DFT (r2SCAN) run on CePtBi in P63mc finished: volume = 25.5 Å3/atom
DFT (r2SCAN) run on K5AgBi2 in P63/mmc finished: volume = 42.2 Å3/atom
DFT (r2SCAN) run on RbGeClF3 in Cm, monoclinic finished: volume = 20.5 Å3/atom
r²SCAN+rVV10 run on Sc2B3C in Pmm2 finished: volume = 9.4 Å3/atom